DFT results

## TaHf2C3 [Immm]
PET-MAD-S 1.6 (machine-learned potential) results
unit cell volume (12 atoms): 143.4 Å³

## aluminum orthoniobate (AlNbO<sub>4</sub>) [I4<sub>1</sub>md]
HSE06 hybrid DFT results
cell volume V: 245.8 Å³
number of formula units Z: 4
volume per atom: 10.24 Å³

## IGZO (ZnInGaO<sub>4</sub>) [R3m]
r2SCAN meta-GGA results
cell volume (hexagonal axes): 244.4 Å³
number of formula units Z: 3

## Al<sub>3</sub>GaP<sub>4</sub> [P-43m]
PBE+D3(BJ) results
unit-cell volume (8 atoms): 162.6 Å³